HfMnSi (P-62m)
functional: PBE
conventional cell volume (Z = 3): 132.0 Å³

Sc3InN4 (R-3m)
functional: LDA
conventional cell volume (hexagonal axes, 24 atoms): 270.2 Å³
volume per atom: 11.26 Å³

InGa2Al3P6 (P-4m2)
functional: PET-OMAD-S (machine-learned potential)
unit cell volume: 253.2 Å³
number of atoms in the cell: 12
volume per atom: 21.10 Å³

VF3Cl (Pm-3m)
functional: PET-OMat-S (machine-learned potential)
unit cell volume (5 atoms): 67.13 Å³
volume per atom: 13.43 Å³

AcP (Fm-3m)
functional: HSE06
cell volume V: 249.0 Å³
number of formula units Z: 4

SrPb3 (Pm-3m)
functional: PET-OMAD-S (machine-learned potential)
volume of the unit cell: 120.8 Å³
number of formula units Z: 1
volume per atom: 30.20 Å³

ZrNiCuAl (F-43m)
functional: LDA
cell volume V (Z = 4): 221.4 Å³
volume per atom: 13.84 Å³

Sn3SiO8 (C222)
functional: MACE-MPA-0 (machine-learned potential)
unit cell volume: 305.7 Å³
number of formula units Z: 2

LaLuAl2O6 (I-42m)
functional: PET-OMAD-S (machine-learned potential)
volume of the conventional unit cell: 209.7 Å³
number of atoms in the cell: 20

CdHg3Se3S (R3m)
functional: r2SCAN
cell volume (hexagonal axes): 686.3 Å³
number of atoms in the cell: 24
volume per atom: 28.60 Å³

NaHgPS4 (I-4)
functional: r2SCAN
conventional cell volume: 375.7 Å³
number of atoms in the cell: 14
volume per atom: 26.83 Å³

Cu4SnBi10 (R3m)
functional: LDA
remark: doubtful: the cell's symmetry or starting geometry may have kept it from a lower structure
unit cell volume (hexagonal axes, Z = 3): 1548 Å³

NbAs (P-6m2)
functional: PET-OMAD-S (machine-learned potential)
unit-cell volume: 34.23 Å³
number of atoms in the cell: 2
volume per atom: 17.11 Å³

Cs2NaInF6 (Fm-3m)
functional: PET-OMAD-S (machine-learned potential)
unit cell volume: 700.3 Å³
number of formula units Z: 4

TiWNi2Si4 (P2/m)
functional: MACE-MPA-0 (machine-learned potential)
unit cell volume (Z = 1): 105.2 Å³

Pb2CGe (R3m)
functional: PBEsol
cell volume (hexagonal axes): 295.1 Å³
number of atoms in the cell: 12

VMoS3Se (P1)
functional: HSE06+D3(BJ)
volume of the conventional unit cell (6 atoms): 98.83 Å³

Sc4YN5 (R-3m)
functional: SevenNet-l3i5+D3(BJ) (machine-learned potential)
conventional cell volume (hexagonal axes, 30 atoms): 354.5 Å³

Ba5TbTe3 (P4/nmm)
functional: r2SCAN
conventional cell volume (Z = 2): 882.5 Å³
volume per atom: 49.03 Å³

NaHg2 (P6/mmm)
functional: r2SCAN
volume of the conventional unit cell: 72.78 Å³
number of atoms in the cell: 3
volume per atom: 24.26 Å³

ScZr2Ag3Al3 (Amm2)
functional: PBEsol+SOC
conventional cell volume: 329.5 Å³
number of formula units Z: 2

Cr4Sn (I4/m)
functional: HSE06
conventional cell volume (Z = 2): 127.8 Å³

Ag2Se (Fm-3m)
functional: PBEsol
cell volume V: 249.5 Å³
number of atoms in the cell: 12
volume per atom: 20.79 Å³

MnAlBO5 (P21/c)
functional: r²SCAN+U
unit cell volume: 276.2 Å³
number of formula units Z: 4